r2SCAN gives the (001) surface of AgB4O6F (C2) (ending in O over BO, from the bulk band edges) a surface electron affinity χ of 2.28 eV.
HSE06 gives a (211) slab of Ag3Sn2Ge3P6 (I-43m) (outermost layer Ag, subsurface Ge2P2, from the bulk band edges) a surface electron affinity χ of 3.88 eV.